DFT results

When a Sn_Te center in β-tellurium(VI) oxide (1 in 8) is calculated with MS-B86bl, the total magnetic moment per cell is 2 Bohr magnetons and the max. atomic spin moment m_s is 0.173 Bohr magnetons.

When a Co_Hg center in mercury oxide in P3₂21 (8.33% Co) is calculated with r2SCAN, the total magnetic moment per cell is 3 Bohr magnetons and the max. atomic spin moment m_s is 2.494 Bohr magnetons.

When a P_S center in magnesium silver titanium sulfide (MgAg₂TiS₄) in I4̄ (1 in 16) is calculated with TASK, the total magnetic moment per cell is 1 Bohr magnetons and the max. atomic spin moment m_s is 0.253 Bohr magnetons.

We ran HSE06 on a neutral Va_Ti center in calcium titanium vanadium oxide (Ca₂TiVO₆) in C2/m (40-atom cell) and found that its total magnetic moment per cell is 0.000 Bohr magnetons and its max. atomic spin moment m_s is 0.000 Bohr magnetons.

When an Y_Ca center in orthorhombic calcium dichloride in Pnnm (1 in 8) is calculated with LDA, the total magnetic moment per cell is 0.976 Bohr magnetons and the max. atomic spin moment m_s is 0.728 Bohr magnetons.

When a neutral Li_Si center in NaLiSiH₆ in P312 (72-atom cell) is calculated with PBEsol (remark: doubtful: the moment doesn't fit the electron count, so bands are partly filled on this k-mesh), the total magnetic moment per cell is 0.778 Bohr magnetons and the max. atomic spin moment m_s is 0.079 Bohr magnetons.

When an As_Se center in gold gallium selenide (AuGaSe₂) in P4₂/m (1 in 16) is calculated with PBEsol (remark: doubtful: it relaxed to a cell whose proportions differ from the given one's by over 8%), the total magnetic moment per cell is 1 Bohr magnetons and the max. atomic spin moment m_s is 0.269 Bohr magnetons.

We ran PBEsol on Ga substituting for Mg in MgAu2F8 in P21/c (1 in 4) (remark: doubtful) and found that its total magnetic moment per cell is 0.294 Bohr magnetons and its max. atomic spin moment m_s is 0.027 Bohr magnetons.

When Mo substituting for Ta in K2TaRuO6 in Fm-3m (1 in 4) is calculated with HSE06 (remark: not the ground state; doubtful), the total magnetic moment per cell is 5 Bohr magnetons and the max. atomic spin moment m_s is 1.972 Bohr magnetons.

We ran PBEsol on P substituting for Ge in Ni2GeO4 in Fd-3m (1 in 8) and found that its total magnetic moment per cell is 31 Bohr magnetons and its max. atomic spin moment m_s is 1.548 Bohr magnetons.

When a neutral Vac_Mn center (site 2 of 2) in manganese platinum nitride (Mn₃PtN) in P4̄m2 (40-atom cell) is calculated with HSE06, the total magnetic moment per cell is 4.214 Bohr magnetons and the max. atomic spin moment m_s is 3.511 Bohr magnetons.

We ran r2SCAN on a Ga_Ni center in Mn-Pd-Ni-Au compound MnPdNiAu in I4̄m2 (1 in 8) (remark: doubtful: a reported test of magnetic order or of stability may not show what is said of it) and found that its total magnetic moment per cell is 0.831 Bohr magnetons.

We ran PBEsol on a neutral K vacancy in K2PdF6 in P-3m1 (27-atom cell) and found that its total magnetic moment per cell is 1 Bohr magnetons and its max. atomic spin moment m_s is 0.140 Bohr magnetons.

We ran LDA on a P_Se center (site 7 of 8) in magnesium cadmium zinc selenide (Mg₃Cd₂Zn₃Se₈) in Pm (1 in 16) (remark: doubtful: the moment doesn't fit the electron count, so bands are partly filled on this k-mesh) and found that its total magnetic moment per cell is 0.605 Bohr magnetons and its max. atomic spin moment m_s is 0.321 Bohr magnetons.

We ran r2SCAN on an Au_Hg center (site 2 of 2) in cadmium mercury telluride (CdHgTe₂) in P3m1 (1 in 8) (remark: doubtful) and found that its total magnetic moment per cell is 0.434 Bohr magnetons and its max. atomic spin moment m_s is 0.053 Bohr magnetons.

When a neutral Vac_I center (next to 6 Cs) in cesium manganese iodide (Cs₃MnI₅) in I4/mcm (36-atom cell) is calculated with r2SCAN, the total magnetic moment per cell is 19 Bohr magnetons and the max. atomic spin moment m_s is 4.374 Bohr magnetons.